DFT results

Compound	Symmetry	Method	Result
Ga2InAlP3As	Cm, #8	MACE-MPA-0 (machine-learned potential)	unit-cell volume 365.8 Å³; number of formula units Z 2
aluminum orthotantalate	I-4m2, #119	PBE	conventional cell volume 139.4 Å³; number of formula units Z 2; volume per atom 11.62 Å³
yttrium monoaluminate	R-3, #148	PBEsol	unit-cell volume (hexagonal axes, Z = 6) 336.3 Å³
PdRb2H2	I4/mmm, #139	r2SCAN	unit cell volume 236.6 Å³; number of atoms in the cell 10